Formula & Symmetry & Theory & Formation energy from the elements [eV/atom] \\
\hline
Ca$_3$Cu$_2$Ag$_4$ & C2/m, no. 12 & r2SCAN meta-GGA & -0.18 \\
TbRh2Si2 & I4/mmm & r2SCAN meta-GGA & -1.20 \\